When Li2H2OTe (Pm) is calculated with PBE+D3(BJ), the cell volume is 76.10 Å³ and the number of atoms in the cell is 6.

We ran DFT-PBEsol on triclinic W$_2$Mo$_8$AlNi (P$\bar{1}$) and found that its unit cell volume is 179.7 Å³ and its number of atoms in the cell is 12.

We ran r²SCAN+rVV10 on NaOsF6 (R-3) and found that its unit-cell volume (hexagonal axes) is 330.7 Å³ and its number of atoms in the cell is 24.

When Y2Pd6Al (C2/m) is calculated with DFT-r2SCAN, the conventional cell volume is 321.4 Å³ and the number of atoms in the cell is 18.

We ran DFT-r2SCAN on orthorhombic Sc$_2$Ge$_3$ (Immm) and found that its cell volume V (10 atoms) is 188.9 Å³ and its volume per atom is 18.89 Å³.

We ran DFT-r2SCAN on tetragonal Nb$_5$Re$_2$Os (I4/mmm) and found that its cell volume is 264.0 Å³ and its number of formula units Z is 2.

We ran DFT (LDA) on tetragonal Ga$_4$SnSb$_2$S (I$\bar{4}$2m) and found that its conventional cell volume (16 atoms) is 412.4 Å³.

When trigonal Li$_6$Ca$_5$In$_4$Cl$_{20}$ (P$\bar{3}$) is calculated with r²SCAN+rVV10, the cell volume (35 atoms) is 907.2 Å³.

When monoclinic GeSi$_2$O$_6$ (C2) is calculated with r²SCAN0, the conventional cell volume (Z = 2) is 231.3 Å³ and the volume per atom is 12.85 Å³.

We ran r²SCAN+U on LaCo3O6 (C2/m) and found that its unit cell volume is 231.8 Å³ and its number of atoms in the cell is 20.

We ran r²SCAN+SOC on tetragonal Zr$_4$Ta$_4$Rh (I4/mmm) and found that its unit cell volume (Z = 2) is 346.0 Å³.

We ran rev-vdW-DF2 on tetragonal SrHg$_2$Si$_2$ (I4/mmm) and found that its cell volume (10 atoms) is 239.6 Å³ and its volume per atom is 23.96 Å³.

When cubic InAlO$_3$ (Pm$\bar{3}$m) is calculated with SevenNet-l3i5 (machine-learned potential), the cell volume is 51.33 Å³ and the number of formula units Z is 1.

When tetragonal AuF (I4/mmm) is calculated with r²SCAN+D3(BJ), the volume of the unit cell is 124.1 Å³ and the number of atoms in the cell is 8.

We ran DFT-r2SCAN on wurtzite BeO and found that its cell volume (Z = 2) is 27.52 Å³.

When Hg2SnS2Te (Imm2) is calculated with AM05, the unit cell volume is 287.2 Å³ and the number of formula units Z is 2.

We ran rSCAN on B-alpha CsSnI$_3$ and found that its cell volume V is 244.5 Å³ and its number of formula units Z is 1.

We ran DFT-r2SCAN on monoclinic CaAuAlO$_4$ (P2$_1$/c) and found that its cell volume V (Z = 4) is 340.2 Å³.

When tetragonal Cr$_2$Ru$_2$N (P4/mmm) is calculated with MACE-MPA-0 (machine-learned potential), the volume of the conventional unit cell (Z = 1) is 56.67 Å³.

When YNiSn3 (I4mm) is calculated with DFT-r2SCAN, the volume of the unit cell is 233.4 Å³ and the number of atoms in the cell is 10.

When monoclinic CaAg$_2$TiF$_8$ (P2/m) is calculated with DFT-r2SCAN, the volume of the unit cell (12 atoms) is 181.3 Å³ and the volume per atom is 15.11 Å³.

When monoclinic Na$_2$Li$_2$Ta$_3$NbTe$_8$ (Cm) is calculated with PET-MAD-S 1.6 (machine-learned potential), the volume of the unit cell is 771.6 Å³ and the number of formula units Z is 2.

When cubic Ag$_2$O (Fm$\bar{3}$m) is calculated with DFT (LDA), the conventional cell volume is 173.5 Å³, the number of formula units Z is 4 and the volume per atom is 14.46 Å³.

When rhombohedral CeThN$_2$ (R$\bar{3}$m) is calculated with DFT-PBE, the cell volume (hexagonal axes, Z = 3) is 201.5 Å³.

We ran DFT-r2SCAN on tetragonal YGeO$_3$ (P4$_1$2$_1$2) and found that its cell volume V is 546.0 Å³ and its number of atoms in the cell is 40.

We ran DFT-r2SCAN on tetragonal Nb$_2$NiCu (P4/mmm) and found that its volume of the conventional unit cell (Z = 1) is 57.52 Å³ and its volume per atom is 14.38 Å³.

When orthorhombic CrMn$_4$GeC (Cmc2$_1$) is calculated with DFT-PBE, the unit cell volume is 626.1 Å³ and the number of atoms in the cell is 56.

When bytízite (Cu$_3$SbSe$_3$) is calculated with vdW-DF2, the unit-cell volume is 682.6 Å³, the number of atoms in the cell is 28 and the volume per atom is 24.38 Å³.

We ran DFT-PBE on orthorhombic VW$_2$N$_3$ (Amm2) and found that its unit cell volume is 117.7 Å³ and its number of formula units Z is 2.

When ZnRuF7 (P212121) is calculated with r²SCAN+rVV10, the volume of the conventional unit cell (Z = 4) is 478.8 Å³.

When Pt2GeSi (Pmc21) is calculated with PET-OMat-S (machine-learned potential), the volume of the conventional unit cell is 128.7 Å³ and the number of formula units Z is 2.

We ran DFT (LDA) on rock-salt MnSe (remark: not the ground state) and found that its volume of the unit cell is 133.6 Å³, its number of formula units Z is 4 and its volume per atom is 16.70 Å³.